Calculations on Mo5B6 in Cmmm with linear response in r²SCAN yield a dimensionless e-ph coupling constant of 0.73.

With linear response in r²SCAN, we obtain for C1 N4 Nb1 Ti4 in P63mc, no. 186 a dimensionless e-ph coupling constant of 0.81.

With linear response in r²SCAN, we obtain for B1 Si2 in I41/amd, no. 141 (spin-orbit: if heavy) a dimensionless e-ph coupling constant of 0.42.